{"compound": "NdCuW2O8", "space_group": "P-1", "method": "r²SCAN shifted to the HSE06 gap", "refractive index at long wavelengths": 2.18, "electronic permittivity": 4.76, "refractive index at 589 nm": 2.30, "birefringence at long wavelengths": 0.259, "birefringence at 589 nm": 0.356, "onset of direct absorption at 1 per μm [eV]": 2.74}
{"compound": "C20H20CuF6N4P", "space_group": "I-4", "method": "r²SCAN+rVV10 shifted to the HSE06 gap", "refractive index at long wavelengths": 1.72, "electronic permittivity": 2.97, "refractive index at 589 nm": 1.78, "birefringence at long wavelengths": 0.059, "birefringence at 589 nm": 0.064, "Abbe number": 14}
{"compound": "Sr7Pd4O15", "space_group": "Pc", "method": "r²SCAN shifted to the HSE06 gap", "refractive index at long wavelengths": 2.32, "electronic permittivity": 5.39, "refractive index at 589 nm": 2.50, "birefringence at long wavelengths": 0.125, "birefringence at 589 nm": 0.188, "onset of direct absorption at 1 per μm [eV]": 2.72}
{"compound": "NaBaBSe3", "space_group": "C2/m", "method": "r²SCAN+rVV10 shifted to the HSE06 gap", "refractive index at long wavelengths": 2.22, "electronic permittivity": 4.94, "refractive index at 589 nm": 2.34, "birefringence at long wavelengths": 0.296, "birefringence at 589 nm": 0.367, "Abbe number": 13}